First-principles data

LiVOsPb (F-43m) by PET-MAD-S 1.6+D3(BJ) (machine-learned potential) -> volume of the unit cell 245.4 Å³, number of formula units Z 4
La2CI2 (R-3m) by DFT-r2SCAN -> conventional cell volume (hexagonal axes) 491.6 Å³, number of atoms in the cell 15, volume per atom 32.77 Å³
NaBa3O (Amm2) by DFT-r2SCAN -> unit cell volume (10 atoms) 471.9 Å³, volume per atom 47.19 Å³
Cs2Se2O7 (P1) by DFT-r2SCAN -> unit-cell volume 236.3 Å³, number of atoms in the cell 11
Na2PuCl6 (C2/m) by PET-OMat-S (machine-learned potential) -> unit cell volume 577.4 Å³, number of atoms in the cell 18
Fr2NaTl3Cl6 (Amm2) by r²SCAN+rVV10 -> unit-cell volume 858.4 Å³, number of formula units Z 2, volume per atom 35.77 Å³
K2MoF5 (Pnma) by r²SCAN+rVV10 -> volume of the unit cell (32 atoms) 506.9 Å³
MgGe2As2 (I4_1/amd) by DFT-r2SCAN -> volume of the unit cell (Z = 4) 490.0 Å³
AlTaO4 (aluminum orthotantalate) (I-4m2) by DFT (LDA) -> unit cell volume (12 atoms) 135.0 Å³
WRu5Si4 (P4/mmm) by DFT-r2SCAN -> volume of the conventional unit cell (10 atoms) 127.8 Å³
L10 iron platinum by DFT-r2SCAN -> unit cell volume 27.82 Å³, number of atoms in the cell 2
Pd2PtSn3 (P63/mcm) by DFT-r2SCAN -> conventional cell volume 242.2 Å³, number of atoms in the cell 12